DFT results

Crystal & Space group & Case & Functional & Remark & Result \\
\hline
Tl$_{3}$Er$_{2}$TmTe$_{6}$ & No. 12 & - & r2SCAN+rVV10 & - & electron density-of-states effective mass 2.9 m₀; effective density of states at the conduction band edge at 300 K 1.2e+20 cm⁻³; gap to the next-higher conduction band 0.08 eV; m$_{h}$* 0.22 m₀; hole DOS mass m$_{dh}$ 0.22 m₀; effective density of states for holes at T = 300 K 2.6e+18 cm⁻³ \\
Mg$_{3}$NiCl$_{8}$ & No. 166 & - & r2SCAN+U+rVV10 & - & net magnetization 0.00 μB/atom \\
Sc$_{4}$VCr$_{7}$B$_{8}$C$_{4}$ & No. 38 & - & DFT-r2SCAN & - & volume per atom 9.7 Å^3/atom \\
SrSn$_{2}$As$_{2}$ & No. 166 & p-type transport & HSE06 + spin-orbit coupling & - & (PF/τ)_max (300 K, abs(S) ≥ 100 μV/K) 3.7 ×10¹⁰ W/(m K² s); (PF/τ)_max (600 K, abs(S) ≥ 100 μV/K) 15 ×10¹⁰ W/(m K² s) \\
Rb$_{2}$CuScCl$_{6}$ & No. 225 & - & r2SCAN+rVV10 & - & average Bader volume of Rb 26.8 Å3; average Bader volume of Cu 11.8 Å3; average Bader volume of Sc 9.6 Å3; average Bader volume of Cl 28.6 Å3 \\
RbK2MgCl5 & Immm, orthorhombic & - & r2SCAN + spin-orbit coupling & - & VB spin splitting 0.00 meV; spin-splitting coefficient α$_{VB}$ 0.00 eV Å; energy separation of the spin-split conduction bands 0.00 meV; linear spin-splitting coefficient of the conduction band 0.00 eV Å \\
low-temperature Ru$_{2}$Ge$_{3}$ & - & - & r2SCAN + spin-orbit coupling & The undoped crystal's own electrons and holes change the coefficient by 10 μV/K or more up to 10¹⁸ per cm³ at 600 K and up to 10¹⁹ at 900 K, and the second set's often at heavier doping and lower temperature too. Those values hang on the gap, and on giving electrons and holes the same relaxation time. In the DFT code and without spin-orbit coupling, HSE06 gives these bands a gap of 0.87 eV & thermoelectric power of the undoped crystal at 300 K with density-of-states scattering 876 uV/K; thermoelectric power of the undoped crystal at 600 K with density-of-states scattering 440 uV/K; thermoelectric power of the undoped crystal at 900 K with density-of-states scattering 297 uV/K \\
Ti3RuPd2 & P4/mmm & - & DFT-r2SCAN & - & modulus of rigidity 61.3 GPa; Young's modulus of elasticity 165 GPa; Poisson ratio 0.34; ρ 8.26 g/cm³; bulk modulus B 176 GPa; universal anisotropic index 0.05 \\
In$_{2}$HfBr$_{6}$ & No. 148 & - & r2SCAN+rVV10 & - & E$_{hull}$ 5 meV per atom; atomization energy per atom 3.56 eV per atom; ρ 5.19 g/cm³; DFT+SOC formation energy -1.230 eV per atom \\
MgAuF$_{6}$ & No. 15 & - & DFT-r2SCAN & - & net magnetization 0.00 μB/atom \\
sigma-Ta$_{2}$Al & No. 136 & - & DFT-r2SCAN & - & average surface energy of the equilibrium crystal shape 2.60 J/m²; fraction of the Wulff shape covered by the predominant {hkl} family 23 %; flatness of the Wulff polyhedron 1.01; elongation of the Wulff polyhedron 1; sphericity of the Wulff shape 0.98; formation energy at a particle size of 5 nm 0.036 eV per atom \\
BaPt$_{4}$CuSn$_{2}$ & No. 166 & - & DFT-r2SCAN & - & stiffness matrix element C$_{11}$ 167 GPa; stiffness matrix element C$_{12}$ 126 GPa; stiffness matrix element C$_{13}$ 57.7 GPa; stiffness matrix element C$_{33}$ 114 GPa; stiffness matrix element C$_{44}$ 28.6 GPa; stiffness matrix element C$_{14}$ -12.3 GPa \\
CdMn$_{3}$I$_{8}$ & No. 166 & - & r2SCAN+U+rVV10 & - & EFG V$_{zz}$ (Cd) 0.096 ×10²¹ V/m²; EFG V$_{zz}$ (Mn) -0.20 ×10²¹ V/m²; quadrupole asymmetry parameter for manganese 0.09; abs(C$_{Q}$) for Mn 1.62 MHz; highest ν$_{NQR}$(Mn) 0.484 MHz \\
CaRhGe & P21/c & - & DFT-r2SCAN & - & Rh 4d orbital occupancy per atom 8.6; Rh 4d-band center vs. E$_{F}$ (occupied states) -2.36 eV; Ge 4s orbital occupancy per atom 1.5; Ge 4s-band center vs. E$_{F}$ (occupied states) -8.88 eV; Ge 4p orbital occupancy per atom 3.2; Ge 4p-band center vs. E$_{F}$ (occupied states) -2.96 eV \\
AgBi & P63/mmc & - & r2SCAN+rVV10 & - & reflectivity for light of wavelength 450 nm 68 %; reflectivity for light of wavelength 550 nm 63 %; reflectivity for light of wavelength 633 nm 75 %; reflectivity for light of wavelength 650 nm 77 % \\
Ba$_{2}$SH$_{2}$ & No. 164 & - & AM05 & - & hole effective mass (harmonic mean over directions) 0.673 m₀ \\
B3 BeS & - & biaxially strained by +2% in the (110) plane & PET-MAD-S 1.6 (machine-learned potential) & - & volume per atom 14.9 Å^3/atom \\
Ge$_{4}$C & No. 166 & - & PET-MAD-S 1.6 (machine-learned potential) & - & modulus of rigidity (Hill average) 50.75 GPa; E$_{Hill}$ 127.0 GPa; elastic constant C$_{11}$ 148.9 GPa; elastic constant C$_{12}$ 44.28 GPa; elastic constant C$_{13}$ 47.18 GPa; elastic constant C$_{33}$ 197.9 GPa \\
m-Ni$_{4}$B$_{3}$ & - & (001)-oriented surface, Ni termination above B & DFT-r2SCAN & - & electron work function 5.00 eV \\
Ti$_{3}$In & No. 139 & - & DFT-r2SCAN & - & Ti 3d contribution to N(E$_{F}$) in states per eV per Ti atom 0.68; In 5s contribution to N(E$_{F}$) in states per eV per In atom 0.010; In 5p contribution to N(E$_{F}$) in states per eV per In atom 0.27 \\
CaGdTiTaO$_{7}$ & No. 74 & - & Meep, on r2SCAN with the gap of HSE06 & - & wire-grid polarizer extinction ratio at 193 nm 36.1 dB; transmittance of the wire-grid polariser at a wavelength of 193 nm 28 % \\
C$_{10}$H$_{8}$CoN$_{2}$O$_{6}$V$_{2}$ & No. 2 & - & r2SCAN+rVV10 & - & N 2p orbital occupancy per atom 3.4; occupied N 2p band center relative to the valence band maximum -5.02 eV; H 1s orbital occupancy per atom 0.7; occupied H 1s band center relative to the valence band maximum -6.51 eV; Co 3d orbital occupancy per atom 7.2; occupied Co 3d band center relative to the valence band maximum -2.09 eV \\
non-crystalline Hf$_{0.76}$La$_{0.16}$Si$_{0.08}$O$_{0.881}$N$_{0.692}$ & - & - & r2SCAN+rVV10 & a learned potential made the glass; this method failed its lab check; its conductivities tend to be low & thermal conductivity at 300 K from Allen-Feldman theory 0.724 W/(m·K); thermal diffusivity coefficient at 300 K 0.317 mm²/s \\
MgCuZn$_{4}$ & No. 51 & - & DFT-r2SCAN & - & unscreened free-electron (Drude) plasma energy 7.23 eV; smallest principal Drude plasma energy ħω_p 6.97 eV; ħω of the lowest plasmon 12.28 eV; localized surface plasmon resonance quality factor −ε$_{1}$/ε$_{2}$ at 633 nm 0.46; percentage of solar radiation absorbed by an opaque slab 22 %; T$_{vis}$ of a 10 nm film 13 % \\